IrSb3 (space group Im-3)
functional: DFT-r2SCAN
average LO phonon energy: 21 meV

orthorhombic AlMnSi (space group Pnma)
functional: DFT-r2SCAN
average LO phonon energy: 56 meV

wurtzite cadmium(II) telluride (space group P63mc)
functional: r2SCAN+rVV10 and r2SCAN
average LO phonon energy: 21 meV

rhombohedral AlSiTe (space group R-3m)
functional: r2SCAN+rVV10 and r2SCAN
average LO phonon energy: 37 meV

Ca3Bi2 (space group P-3m1)
functional: r2SCAN+rVV10 and r2SCAN
average LO phonon energy: 21 meV

hexagonal CrN2 (chromium dinitride) (space group P-6m2)
functional: DFT-r2SCAN
average LO phonon energy: 84 meV